First-principles data

Formula, Symmetry, Functional, Remark, Result
Ba2ScNbO6, P4/mmm, GGA-PBE, -, unit cell volume 145.1 Å³; number of formula units Z 1
BaLaZn2Ge2, P-3m1, rMS-RPBEl, -, cell volume V 153.2 Å³; number of formula units Z 1
hcp indium metal, -, HSE06, -, conventional cell volume 53.76 Å³; number of atoms in the cell 2
PtPdAu6, P4/mmm, MACE-MPA-0 (machine-learned potential), -, unit-cell volume 139.0 Å³; number of atoms in the cell 8
AuGaTe2, I-42d, vdW-DF3-opt2, -, cell volume 488.3 Å³; number of atoms in the cell 16
LaMnGe, P4/nmm, SevenNet-0 (machine-learned potential), -, volume of the conventional unit cell (6 atoms) 131.0 Å³; volume per atom 21.84 Å³
Mg2Mn2SeTe3, P-4m2, r2SCAN+rVV10, not the ground state, unit-cell volume 246.2 Å³; number of formula units Z 1
TiVO4, Pmc2_1, SevenNet-0 (machine-learned potential), -, conventional cell volume (Z = 2) 203.0 Å³
AgReO4, I41/a, PBEsol+U, -, unit cell volume 317.6 Å³; number of formula units Z 4
RbNa2As, Pmmn, r2SCAN+rVV10, -, unit-cell volume 248.7 Å³; number of formula units Z 2
AgGaP2S6, P-31c, HSE06+D3, -, volume of the conventional unit cell (20 atoms) 390.4 Å³
Mg5ZnO6, P-4m2, PBEsol+D3(BJ)+U, -, conventional cell volume (Z = 1) 168.1 Å³